Q: What does r²SCAN+rVV10 give for Ba4 Sb4 Ti1 (P4₂/nmc)?
A: The magnitude of the Ti quadrupole coupling constant is 7.12 MHz, the highest ν_NQR(Ti) is 1.53 MHz, the main component Vzz of the EFG tensor at Sb is -5.19 ×10²¹ V/m², the EFG asymmetry parameter η at the Sb site is 0.83, the magnitude of the Sb quadrupole coupling constant is 68.1 MHz and the highest ν_NQR(Sb) is 18.5 MHz.

Q: What does r²SCAN give for Cu2 P1 S4 (I4̄2m) (-1.2% biaxial strain in the (001) plane)?
A: The lattice parameter a is 5.410 Å, the c lattice constant is 9.215 Å, the mass density is 3.525 g cm⁻³, the average nearest-neighbor distance is 2.120 Å, the shortest center-to-vertex distance in the S coordination polyhedron is 2.060 Å and the largest S–ligand distance in the first coordination shell is 2.270 Å.

Q: What does HSE06 give for Ag3 F7 Ge1 (Cm)?
A: The calculated minimum vertical gap between the valence and conduction bands is 2.92 eV and the calculated band gap including spin-orbit coupling is 2.51 eV.

Task: estimate the r²SCAN+U result for F5 Mn3 O1 (Cmmm).
Answer: Fermi-level DOS projected onto Mn 3d orbitals (per eV per Mn atom) 0.092, Fermi-level DOS projected onto O 2p orbitals (per eV per O atom) 0.15 and Fermi-level DOS projected onto F 2p orbitals (per eV per F atom) 0.011

Task: estimate the HSE06 result for O substituting for C in Hf4AuZnC2 (P-6m2) (1 in 8).
Answer: density of electronic states g(E) within roughly 0.4 eV on either side of the Fermi level 0.417 states/eV per atom

Q: What does r²SCAN+SOC give for Ca1 In1 Nb1 O5 (C2/c)?
A: The VB spin splitting is 0.00 meV, the valence-band spin-splitting constant is 0.00 eV Å, the conduction-band spin splitting Δc is 0.00 meV and the conduction band spin splitting parameter αc is 0.00 eV Å.

Q: What does r²SCAN give for Co1 Ge3 Ni12 (P4/mmm)?
A: The atomic volume is 10.9 A^3/atom.

Task: estimate the r²SCAN result for Al6 Au2 Ca2 Si3 (I4mm).
Answer: Fermi-level DOS projected onto Ca 3d orbitals (per eV per Ca atom) 0.28, Fermi-level DOS projected onto Au 5d orbitals (per eV per Au atom) 0.051, Fermi-level DOS projected onto Al 3p orbitals (per eV per Al atom) 0.20 and Fermi-level DOS projected onto Si 3p orbitals (per eV per Si atom) 0.17